Calculated properties

crystal & symmetry & theory & result \\
\hline
BaIr$_{4}$Sb$_{12}$ & Im$\bar{3}$ & DFT-r2SCAN & volume of the conventional unit cell 840.8 Å³; number of atoms in the cell 34 \\
SrSiTeO$_{6}$ & P$\bar{6}$c2 & DFT-r2SCAN & unit cell volume (18 atoms) 231.0 Å³; volume per atom 12.83 Å³ \\
SrZnGa$_{2}$S$_{5}$ & Cm & DFT-r2SCAN & volume of the unit cell (Z = 16) 3348 Å³ \\
Sr2NCl & R-3m & DFT (LDA) & cell volume (hexagonal axes) 259.1 Å³; number of formula units Z 3; volume per atom 21.59 Å³ \\
CuIr3 & Pm-3m & DFT-PBEsol & conventional cell volume 54.40 Å³; number of atoms in the cell 4; volume per atom 13.60 Å³ \\
ZnTe & P6422 & DFT-PBEsol & volume of the unit cell (6 atoms) 150.5 Å³; volume per atom 25.08 Å³ \\
(CNCl)(CCl$_{4}$) & P3m1 & r2SCAN+D4 & volume of the unit cell (Z = 1) 219.5 Å³; volume per atom 27.44 Å³ \\
Mg$_{5}$CdO$_{6}$ & C2/m & DFT-r2SCAN & unit-cell volume 240.0 Å³; number of formula units Z 2 \\
CdI2-type zirconium(IV) selenide & - & optB86b-vdW & cell volume V 75.42 Å³; number of formula units Z 1 \\
IrAlF$_{6}$ & R$\bar{3}$ & DFT-HSE06 & cell volume V (hexagonal axes) 283.3 Å³; number of formula units Z 3; volume per atom 11.80 Å³ \\
zinc monoselenide & P4$_{2}$/mnm & DFT-HSE06 & cell volume V 195.0 Å³; number of formula units Z 4 \\
GeSiO3 & R-3 & PET-OMat-S (machine-learned potential) & unit-cell volume (hexagonal axes) 417.1 Å³; number of formula units Z 6 \\
siderite (iron(II) carbonate) & - & DFT (LDA) & conventional cell volume (hexagonal axes, 30 atoms) 266.7 Å³ \\
BaAu2SiSe2Te2 & C2 & HSE12s & cell volume 498.4 Å³; number of atoms in the cell 16 \\
1:2 ordered perovskite barium zinc tantalum oxide & - & DFT-r2SCAN & unit-cell volume (15 atoms) 206.4 Å³ \\
Ta$_{2}$S$_{5}$ & C2/m & MS-PBEl & unit cell volume (Z = 2) 440.8 Å³; volume per atom 31.48 Å³ \\
CoIr$_{2}$Al$_{3}$ & P4/mmm & DFT-r2SCAN & unit cell volume (Z = 1) 76.62 Å³ \\
LuPt$_{2}$Ga$_{2}$ & I4/mmm & DFT-r2SCAN & cell volume 180.1 Å³; number of atoms in the cell 10; volume per atom 18.01 Å³ \\
LaFClI & R3m & rVV10 & cell volume V (hexagonal axes, 12 atoms) 332.9 Å³ \\
Hf$_{6}$AgHg & Pm$\bar{3}$ & r2SCAN+rVV10 & volume of the conventional unit cell (Z = 1) 163.9 Å³ \\
La3Y3Zn3AlGa2 & Imm2 & MACE-MPA-0 (machine-learned potential) & cell volume 599.2 Å³; number of atoms in the cell 24 \\
ZnSi & P21/m & r2SCAN+D3(BJ) & unit-cell volume (Z = 2) 70.09 Å³ \\
Pb6S5Se & C2/m & DFT-PBE & unit-cell volume 659.6 Å³; number of atoms in the cell 24 \\
VRh & P2/m & HISS & volume of the conventional unit cell 78.81 Å³; number of atoms in the cell 6; volume per atom 13.13 Å³ \\
gold diantimonide & Pa$\bar{3}$ & revTPSS & cell volume V (12 atoms) 297.0 Å³; volume per atom 24.75 Å³ \\
BaSr3Se3Te & Immm & DFT-PBEsol & unit cell volume 528.6 Å³; number of atoms in the cell 16 \\
MgLiP & P$\bar{6}$2m & DFT-PBE & unit cell volume (9 atoms) 143.1 Å³; volume per atom 15.90 Å³ \\
ZrVW & Imma & rev-vdW-DF2 & cell volume 207.8 Å³; number of atoms in the cell 12 \\
Au2RuMoO6 & P21/m & DFT-r2SCAN & volume of the conventional unit cell (Z = 2) 329.8 Å³; volume per atom 16.49 Å³ \\
Tb$_{4}$PTe$_{3}$ & Cmmm & DFT-r2SCAN & volume of the conventional unit cell 446.4 Å³; number of atoms in the cell 16 \\
CuPt-ordered In$_{2}$SbAs & R3m & r2SCAN+rVV10 & conventional cell volume (hexagonal axes) 376.3 Å³; number of formula units Z 3; volume per atom 31.36 Å³ \\
BeZnS$_{2}$ & Pmc2$_{1}$ & DFT-r2SCAN & unit-cell volume 135.1 Å³; number of atoms in the cell 8 \\